| Formula | Space group | System | Functional | Remark | WF [eV] | expt. |
|---|---|---|---|---|---|---|
| full-Heusler SnZrCo$_2$(110) surface | - | - | r2SCAN | - | 4.12 | - |
| tetragonal RuFeMn$_2$(213) surface | I4/mmm, #139 | - | r2SCAN | - | 4.20 | - |
| MgNi2Sb | Fm-3m | (100) surface, ending in MgSb over 2 Ni | r2SCAN | - | 3.53 | - |
| tetragonal AlZnBa$_6$(103) surface | I4/mmm, #139 | top layer Zn, then 3 Ba | r2SCAN | - | 2.38 | - |
| tetragonal Pt$_4$Ni$_3$Ta(114) surface | I4/mmm, #139 | - | r2SCAN | - | 5.09 | - |
| orthorhombic V$_2$TiC$_2$(011) surface | Immm, #71 | top layer V, then C | r2SCAN | - | 3.44 | - |
| orthorhombic AuEr$_2$(210) surface | Pnma, #62 | - | r2SCAN | - | 3.53 | - |
| SrLaZn10 | Pmmm | (011) surface, ending in half a plane of Zn over SrLaZn2 | r2SCAN | - | 3.35 | - |
| CrTi2S6 | C2/m | (10-1) surface, ending in S over S, Ti and S | r²SCAN+rVV10 | - | 5.76 | - |
| La2MgZn4Ga3 | P-4m2 | (001) surface, ending in half a plane of Zn over MgGa | r2SCAN | - | 3.96 | - |
| orthorhombic BeCoRe(001) surface | Imma, #74 | - | r2SCAN | - | 4.69 | - |
| CaAu2 | Imma | (112) surface | r²SCAN+rVV10 | - | 3.81 | - |
| cubic In$_2$Rh(111) surface | Fm$\bar{3}$m, #225 | 14.5 Å film | r2SCAN | - | 4.08 | - |
| Mn | I-43m | (110) surface, ending in 2 Mn over 2 Mn and Mn | r2SCAN | - | 4.11 | Mn (I-43m): work function = 4.1 eV (photoelectric) |
| TaMoSi | Pnma | (001) surface, 8.0 Å film | PBEsol | - | 4.63 | - |
| monoclinic Y$_5$LaSb$_6$(131) surface | C2/m, #12 | top layer Y5LaSb6, then Y5LaSb6 | r²SCAN+rVV10 | - | 4.06 | - |
| LaTiAsO2 | Cmcm | (001) surface, ending in half a plane of LaAs over O | r2SCAN | - | 4.01 | - |
| Hf13S24 | P-1 | (100) surface, ending in 3 S over 3 Hf, 3 S, 3 S and 3 Hf | r2SCAN | - | 4.73 | - |
| orthorhombic AgCa$_2$N(001) surface | Cmcm, #63 | 7.3 Å film | vdW-DF-C09 | doubtful | 2.18 | - |
| TiTaGe2Sb2 | P4mm | (100) surface, ending in TiGeSb over TaGeSb | r2SCAN | - | 4.25 | - |
| C15 CaPt2 | Fd-3m | (100) surface, ending in Ca over 2 Pt | r2SCAN | - | 2.79 | - |
| Zr13Nb6C18O2 | R-3m | (0001) surface | r2SCAN | - | 5.32 | - |
| inverse Heusler NiFe$_2$Si(111) surface | - | top layer Fe, then Ni | r2SCAN | - | 3.86 | - |
| θ-TaN(10$\bar{1}$1) surface | P$\bar{6}$m2, #187 | top layer Ta, then N | r2SCAN | - | 4.11 | TaN (phase not stated): work function = 4.3 eV (film, approximate, gate metal) |